r2SCAN predicts that Pd7Ag (Fm-3m) has a unit cell volume (32 atoms) of 487.0 Å³.

PBEsol predicts that ZrInGa2 (I-4m2) has a volume of the conventional unit cell (Z = 2) of 147.8 Å³.

vdW-DF3-opt2 predicts that W2Ru5Cu (Amm2) has a unit-cell volume of 221.5 Å³ and a number of formula units Z of 2.

WC predicts that Li6YLuAs4 (C2/m) has a cell volume V (Z = 2) of 407.2 Å³.

PET-OMat-S (machine-learned potential) predicts that PtCuAl2 (P4mm) has a volume of the conventional unit cell (Z = 1) of 58.24 Å³.

r2SCAN gives Th2Au3Al4Si2 (Cmmm) a conventional cell volume of 432.7 Å³ and a number of atoms in the cell of 22.

PBE gives ThTiB4 (Cmmm) a unit-cell volume (Z = 4) of 273.6 Å³.

MACE-MPA-0 (machine-learned potential) gives PdAgSn4 (P4/mmm) a conventional cell volume (Z = 1) of 150.5 Å³.

RPBE predicts that KYS2 (R-3m) has a unit cell volume (hexagonal axes) of 327.7 Å³ and a number of formula units Z of 3.

LDA predicts that Na2Be2AsP (C2/m) has a volume of the conventional unit cell of 408.5 Å³ and a number of formula units Z of 4.

PBE gives SrZnSeTe (R3m) a unit cell volume (hexagonal axes) of 341.1 Å³, a number of formula units Z of 3 and a volume per atom of 28.42 Å³.

rev-vdW-DF2 gives WMoS3Se (P3m1) a cell volume V of 111.2 Å³ and a number of formula units Z of 1.

SevenNet-0 (machine-learned potential) predicts that MgSnSe2 (P4/mmm) has a conventional cell volume of 100.1 Å³ and a number of formula units Z of 1.

r2SCAN gives CsNa3Li12Ge4O16 (I4/m) a conventional cell volume of 802.8 Å³ and a number of formula units Z of 2.

HSE06 predicts that Sr2Mg4Bi3Sb (Amm2) has a unit cell volume of 611.5 Å³ and a number of formula units Z of 2.

PBE gives Cd5S3Se2 (R3m) a cell volume V (hexagonal axes, 30 atoms) of 826.3 Å³.

MACE-MPA-0 (machine-learned potential) gives Cs3Rb3O2Br2 (Fmmm) a conventional cell volume (40 atoms) of 1483 Å³ and a volume per atom of 37.08 Å³.

HSE06 predicts that Rb2ScAgF6 (R-3) has a unit cell volume (hexagonal axes) of 528.6 Å³, a number of atoms in the cell of 30 and a volume per atom of 17.62 Å³.

r2SCAN gives Ti12Pt2Au4C9 (C2/m) a unit cell volume of 676.1 Å³ and a number of atoms in the cell of 54.

r2SCAN+rVV10 predicts that GeTe3I2 (P-3m1) has a unit cell volume of 210.7 Å³ and a number of formula units Z of 1.

PBE+SOC predicts that bcc niobium has a unit cell volume (2 atoms) of 36.24 Å³.

r2SCAN gives Au5InSb (P4/mmm) a volume of the unit cell (Z = 1) of 142.2 Å³ and a volume per atom of 20.31 Å³.

r2SCAN predicts that ZrPtC (F-43m) has a unit cell volume (12 atoms) of 173.9 Å³.

HSE06+D3 gives Sr3Pb5TeBr14 (Pm) a conventional cell volume of 700.8 Å³ and a number of atoms in the cell of 23.

r2SCAN predicts that BaCu6P2 (P4/mmm) has a unit cell volume of 144.3 Å³, a number of formula units Z of 1 and a volume per atom of 16.03 Å³.

PET-MAD-S 1.6 (machine-learned potential) predicts that Ge2SiC (Pmm2) (remark: doubtful: it relaxed to a cell whose proportions differ from the given one's by over 8%) has a unit cell volume of 63.65 Å³ and a number of atoms in the cell of 4.

r2SCAN+D3(BJ) gives PoSe2 (C2/m) a volume of the unit cell of 353.7 Å³, a number of formula units Z of 4 and a volume per atom of 29.47 Å³.

r2SCAN predicts that MgPd6Cu5 (Immm) has a cell volume (Z = 2) of 324.7 Å³.

PET-OMat-S (machine-learned potential) predicts that scheelite-type scandium vanadate has a unit cell volume of 260.0 Å³ and a number of atoms in the cell of 24.

PBEsol predicts that NbCoCu (Imma) has a cell volume V of 153.1 Å³, a number of formula units Z of 4 and a volume per atom of 12.75 Å³.

r2SCAN gives alpha-BaCu2S2 a unit cell volume of 385.2 Å³ and a number of formula units Z of 4.

vdW-DF2 gives lanthanum tritelluride (Cmcm) a volume of the conventional unit cell of 588.2 Å³, a number of atoms in the cell of 16 and a volume per atom of 36.76 Å³.